Computed values

According to r²SCAN+rVV10, AlSeCl7 (space group P1) has an electron effective mass m* of 16.00 mₑ. According to r²SCAN with HSE06 band edges, P substituting for Si in SrMg3SiN4 (space group I41/a) has a ZPL position for hole capture by a center of charge 0 of 3.42 eV, a Franck-Condon shift dFC for capture of a hole by a center of charge 0 of 1.01 eV, a ⟨ħω⟩ (h⁺ capture, initial q = 0) of 62 meV, a lower bound to the Huang-Rhys S factor for hole capture at a centre in charge state 0 of 16.3 and a PL band maximum ħω_max for radiative capture of a VBM hole in charge state 0 of 2.41 eV. According to r2SCAN, Ca2LaCu4Si4 (space group Immm) has an unscreened Drude plasma energy of 4.25 eV, a minimum unscreened ħω_p over polarizations of 4.09 eV, an energy of the lowest-lying plasmon of 14.22 eV, a plasmonic quality factor −ε1/ε2 at 633 nm of 0.11, a percentage of solar radiation absorbed by an opaque slab of 45 % and a daylight transmittance of a 10 nm film of 40 %. At the r2SCAN level, Mg substituting for Al next to Ge substituting for Al in AlN shows a metastable trap level Et − Ev (-/2-) of 4.23 eV. According to mBEEF, ordered ZrTa0.5Nb0.5Ge (space group Immm) has a density of states within about 0.4 eV of the Fermi energy of 0.484 states/eV per atom. At the r²SCAN+rVV10 level, Na2Sc2ThTe6 (space group C2/m) shows an effective mass mn* for electrons 8° away from the a axis of 0.50 mₑ, an electron effective mass along b of 0.70 mₑ and an electron effective mass at 8° from c* of 1.0 mₑ. According to r2SCAN, Sc5S7 (space group P-1) has a volumetric mass density of 3.02 g/cm3, a decomposition energy (negative if stable) of 10 meV atom⁻¹, an atomisation energy per atom of 5.60 eV atom⁻¹ and a total DOS at the Fermi energy of 0.26 per eV per atom. At the r2SCAN level, LaAuZn2Al (space group Imm2) shows a density of states at the Fermi energy including spin-orbit interaction of 0.51 per eV per atom. According to r2SCAN, SrPb3 (space group Pm-3m) has a shortest Sr–Pb distance of 3.54 Å. At the r²SCAN+U level, Na2FeSn(PO4)3 (space group C2) shows a distance to the convex hull of 2 meV atom⁻¹, a volumetric mass density of 3.50 g/cm3 and a spin-orbit-corrected formation energy per atom of -2.354 eV atom⁻¹. According to r²SCAN shifted to the HSE06 gap, Ca2CePuN4 (space group P2/m) has a calculated absorption onset relative to the band gap of 0.05 eV, an absorption threshold for vertical transitions at α = 10 μm⁻¹ of 1.76 eV, an absorption coefficient at 589 nm from direct transitions of 19 per μm and an ideal PCE at 0.5 μm absorber thickness (direct transitions only) of 31.3 %. According to r2SCAN, RbAgO (space group I4/mmm) (at 300 K) has a percentage ratio of third-order to harmonic forces under classical thermal sampling of 26, a four-phonon scattering as a percentage of all scattering of heat-carrying phonons of 10 and a percentage contribution of tunneling to thermal conductivity of 9. At the rev-vdW-DF2 level, LiFePO4 (space group Pnma) shows a calculated minimum vertical gap between the valence and conduction bands of 0.39 eV. At the r2SCAN level, Rh5Ga2Ge (space group Pbam) shows a resistivity × MFP, worst axis of 33.2 ×10⁻¹⁶ Ω m². At the r2SCAN level, Sc5CoAl4 (space group P4/mmm) shows a reflectance trough wavelength of 420 nm and a reflectivity at the dip wavelength of 51 %. At the r2SCAN level, HfCu6Si2 (space group P4/mmm) shows a formation enthalpy of -0.21 eV atom⁻¹. According to r2SCAN, CeCrGe3 (space group P63/mmc) has an ε2^inter(0.5 eV) of 40, an ε2^inter(0.75 eV) of 29, an ε2^inter(1 eV) of 24, an ε2^inter(1.25 eV) of 26, an ε2^inter(1.5 eV) of 27 and an ε2^inter(2 eV) of 26. At the r2SCAN level, Y3Ni4Zn2 (space group C2/m) shows an absorption cross section per unit volume of a small sphere in water from 400 to 700 nm of 18 μm²/μm³ and an absorption cross section per unit volume of a small sphere in water from 700 to 1350 nm of 5.5 μm²/μm³. At the r²SCAN+U and HSE06 level, YMnGaO5 (space group Pbam) shows a highest LO frequency of the IR-active modes of 786 cm^-1. According to r2SCAN, Ba2SrSc2O6 (space group I4/mmm) (at 300 K) has a wavenumber below which vibrational modes carry 50% of the heat current of 69 cm^-1 and a wavenumber below which vibrational modes carry 90% of the heat current of 346 cm^-1. According to r2SCAN, Sr4Al6PoO12 (space group I-43m) has a valence-band separation Ev1 − Ev2 of 0.00 eV. According to PBEsol, Ni2Ga (space group I4/mcm) (at 8 GPa) (remark: without LO-TO splitting) has a highest optical phonon frequency at Γ of 387 cm^-1. According to r2SCAN, the (10-12) face of ordered LaNiGe0.5Si0.5 (space group P-6m2) (NiSi termination above 2 La) has a workfunction of 3.51 eV. According to r2SCAN, CuAmSe2 (space group P3m1) has a calculated Eg (with SOC) of 0.00 eV. According to r²SCAN+rVV10, La2RhS (space group Cmcm) has a La 5d partial density of states at the Fermi level per eV per La atom of 0.75, a La 4f partial density of states at the Fermi level per eV per La atom of 0.099, a Rh 4d partial density of states at the Fermi level per eV per Rh atom of 0.30 and a S 3p partial density of states at the Fermi level per eV per S atom of 0.055. According to r2SCAN, LaOBr (space group P4/nmm) has a minimum optical phonon frequency ω_min at the Γ point (imaginary modes negative) of 90.05 cm^-1, an average lattice thermal conductivity at 300 K of 4.974 W/(m K), a lattice thermal conductivity perpendicular to the c axis at 300 K of 6.589 W/(m K), a lattice thermal conductivity in the c direction at 300 K of 1.743 W/(m K) and a mean phonon thermal conductivity κph at 300 K, excluding phonon-isotope scattering of 5.006 W/(m K). According to HSE06, Rb3Ag2UCl9 (space group C2/m) has a calculated VBM–CBM gap of 2.09 eV. At the vdW-DF-cx level, InPCl6 (space group P312) shows a calculated VBM–CBM gap of 2.41 eV. According to r²SCAN with HSE06 band edges, F substituting for S in YMgInS4 (space group Imma) (site 8i at 0.24 0.25 0.01) has a trap level Et − Ev (+/0) of 1.70 eV and a trap depth Ec − Et (+/0) of 0.02 eV. At the r2SCAN level, Er2Ru3Ge5 (space group Ibam) shows a 44 component of the elastic stiffness tensor in Voigt notation of 91.1 GPa, a 55 component of the elastic stiffness tensor in Voigt notation of 59.4 GPa and a 66 component of the elastic stiffness tensor in Voigt notation of 69.7 GPa. According to r²SCAN+rVV10, Ba8AgP5 (space group P2221) (temperature: 300) has a lattice contribution to the c-axis thermal conductivity at 300 K from Boltzmann transport theory at the r2SCAN level of 0.98 W/(m K). According to r2SCAN, CaLaAg4Si4 (space group P4/mmm) has a ⟨ε2^inter⟩ (800–2500 nm) of 22.